DFT results

Q: What does DFT-PBEsol give for TiSbSe (Immm)?
A: The volume of the conventional unit cell (Z = 4) is 244.1 Å³ and the volume per atom is 20.34 Å³.

Q: What does DFT-PBE give for V12AlSn3 (Pmmm)?
A: The volume of the conventional unit cell (Z = 1) is 239.2 Å³ and the volume per atom is 14.95 Å³.

Q: What does r2SCAN+rVV10 give for BaCaS$_{2}$ (P4/nmm)?
A: The volume of the conventional unit cell is 225.2 Å³ and the number of atoms in the cell is 8.

Q: What does optPBE-vdW give for kesterite Cu$_{2}$ZnGeTe$_{4}$?
A: The volume of the conventional unit cell is 457.8 Å³ and the number of formula units Z is 2.

Q: What does DFT (r2SCAN) give for CdMoF$_{6}$ (R-3)?
A: The volume of the conventional unit cell (hexagonal axes, 24 atoms) is 354.0 Å³.

Task: estimate the DFT (r2SCAN) result for CaLaAuSi3 (Amm2).
Answer: volume of the conventional unit cell 528.7 Å³, number of formula units Z 4 and volume per atom 22.03 Å³

Task: estimate the PET-OMAD-S (machine-learned potential) result for SiC (P3m1).
Answer: volume of the conventional unit cell (Z = 3) 62.68 Å³ and volume per atom 10.45 Å³

Task: estimate the WC result for SnGe (Pmna).
Answer: volume of the conventional unit cell 232.8 Å³ and number of formula units Z 4

Q: What does HSEsol give for V$_{2}$Ga (I4/mmm)?
A: The volume of the conventional unit cell (6 atoms) is 79.61 Å³.

Task: estimate the MACE-MPA-0 (machine-learned potential) result for Cs$_{2}$TaNbO$_{6}$ (P4/mmm).
Answer: volume of the conventional unit cell 144.4 Å³ and number of atoms in the cell 10

Task: estimate the DFT-PBEsol result for CsKSnN$_{2}$ (P-4m2).
Answer: volume of the conventional unit cell 127.3 Å³, number of atoms in the cell 5 and volume per atom 25.47 Å³

Task: estimate the DFT (r2SCAN) result for Y$_{2}$MnAl$_{3}$ (R-3m).
Answer: volume of the conventional unit cell (hexagonal axes, 18 atoms) 362.0 Å³

Task: estimate the r2SCAN+rVV10 result for BaZnF$_{4}$ (Cmc2$_{1}$).
Answer: volume of the conventional unit cell (24 atoms) 347.7 Å³

Q: What does DFT (r2SCAN) give for BaRu$_{2}$O$_{6}$ (Amm2)?
A: The volume of the conventional unit cell is 244.8 Å³ and the number of formula units Z is 2.

Task: estimate the PET-OMAD-S (machine-learned potential) result for CaRuGa$_{2}$ (Pnma).
Answer: volume of the conventional unit cell (Z = 4) 293.9 Å³ and volume per atom 18.37 Å³

Q: What does DFT (LDA) give for SnWS$_{2}$Se$_{2}$ (P-3m1)?
A: The volume of the conventional unit cell is 121.6 Å³ and the number of formula units Z is 1.